{"formula": "tetragonal manganese germanium nitride", "sg": "I-42d", "xc": "r²SCAN", "conventional cell volume [Å³]": 187.5, "number of atoms in the cell": 16}
{"formula": "tetragonal Al3P2Sb", "sg": "I-4m2", "xc": "PBEsol", "unit cell volume (Z = 2) [Å³]": 277.4}
{"formula": "orthorhombic InAlNAs", "sg": "Pmm2", "xc": "PET-OMat-S (machine-learned potential)", "unit cell volume (4 atoms) [Å³]": 75.13}
{"formula": "monoclinic Zn2WO4", "sg": "C2/c", "xc": "r²SCAN+U", "volume of the unit cell [Å³]": 374.6, "number of atoms in the cell": 28, "volume per atom [Å³]": 13.38}
{"formula": "Ta2Mo", "sg": "P4/mmm", "xc": "MACE-MPA-0 (machine-learned potential)", "unit cell volume [Å³]": 104.1, "number of atoms in the cell": 6}
{"formula": "Sr2InGaN", "sg": "P21/m", "xc": "r²SCAN+rVV10", "conventional cell volume [Å³]": 256.1, "number of atoms in the cell": 10}
{"formula": "monoclinic Y2V4Al3N3", "sg": "C2/c", "xc": "r²SCAN", "conventional cell volume [Å³]": 667.2, "number of formula units Z": 4}
{"formula": "Au2In2Bi", "sg": "P3m1", "xc": "PET-OMat-S (machine-learned potential)", "unit cell volume [Å³]": 258.3, "number of atoms in the cell": 10}
{"formula": "CaAgSCl", "sg": "R3m", "xc": "LDA", "volume of the conventional unit cell (hexagonal axes, 12 atoms) [Å³]": 275.8, "volume per atom [Å³]": 22.98}
{"formula": "tetragonal Co5Ni4Be11", "sg": "P4/mmm", "xc": "r²SCAN", "volume of the conventional unit cell (20 atoms) [Å³]": 169.4}
{"formula": "cubic NbAl2", "sg": "Fm-3m", "xc": "SevenNet-l3i5 (machine-learned potential)", "unit-cell volume [Å³]": 250.6, "number of atoms in the cell": 12}
{"formula": "BeAg2SnTe2Se2", "sg": "C2", "xc": "SOGGA", "unit-cell volume (16 atoms) [Å³]": 418.3}